{"compound": "cubic HfFeSr2O6", "space_group": "Fm-3m", "method": "r2SCAN+U", "unit cell volume [Å³]": 504.8, "number of atoms in the cell": 40}
{"compound": "rhombohedral SnNiF6", "space_group": "R-3", "method": "r2SCAN+U", "volume of the conventional unit cell (hexagonal axes, 24 atoms) [Å³]": 310.3}
{"compound": "Heusler AlHfPd2", "space_group": "Fm-3m", "method": "DFT-r2SCAN", "unit cell volume (Z = 4) [Å³]": 260.5}
{"compound": "monoclinic Lu2AgLiTe4", "space_group": "P2/m", "method": "DFT-HSE06", "conventional cell volume [Å³]": 224.2, "number of atoms in the cell": 8}
{"compound": "rhombohedral Al7Mo6", "space_group": "R-3m", "method": "DFT-HSE06", "unit cell volume (hexagonal axes, Z = 3) [Å³]": 572.0}
{"compound": "BaTiIrGa", "space_group": "F-43m", "method": "TM", "cell volume [Å³]": 303.6, "number of atoms in the cell": 16}
{"compound": "Ge3SiO8", "space_group": "Cmmm", "method": "rigid-ion Morse (force field)", "unit cell volume [Å³]": 219.4, "number of formula units Z": 2}
{"compound": "rhombohedral BiOsCa2O6", "space_group": "R-3", "method": "MACE-MPA-0 (machine-learned potential)", "conventional cell volume (hexagonal axes) [Å³]": 419.0, "number of atoms in the cell": 30}
{"compound": "orthorhombic Pb4BaTe5", "space_group": "Immm", "method": "WC", "unit cell volume [Å³]": 709.0, "number of atoms in the cell": 20}
{"compound": "cubic RuWTa2", "space_group": "Fm-3m", "method": "rMS-RPBEl", "volume of the conventional unit cell (Z = 4) [Å³]": 257.9}
{"compound": "tetragonal UAg3O4", "space_group": "I4/mmm", "method": "DFT-PBEsol", "unit cell volume [Å³]": 230.2, "number of formula units Z": 2}
{"compound": "cubic SnAuNi2", "space_group": "Fm-3m", "method": "DFT-r2SCAN", "cell volume V (16 atoms) [Å³]": 230.7}